Computed values

| Compound | Space group | Theory | Result |
|---|---|---|---|
| Co4Ni | I4/m | PET-OMat-S (machine-learned potential) | unit-cell volume (10 atoms) 108.3 Å³ |
| CuAu-ordered InGaSb2 | - | vdW-DF | unit-cell volume 142.5 Å³; number of formula units Z 1; volume per atom 35.62 Å³ |